{"compound": "Cu3FePdO8", "space_group": "C2", "method": "r²SCAN", "conventional cell volume [Å³]": 269.9, "number of formula units Z": 2}
{"compound": "CoNiAl2", "space_group": "Fm-3m", "method": "SCAN", "volume of the unit cell (16 atoms) [Å³]": 185.1}
{"compound": "ZnMnFeO4", "space_group": "C2/c", "method": "r²SCAN+U", "volume of the unit cell [Å³]": 301.3, "number of formula units Z": 4}
{"compound": "Ba2AsCl", "space_group": "R-3m", "method": "r²SCAN", "unit cell volume (hexagonal axes) [Å³]": 441.6, "number of formula units Z": 3}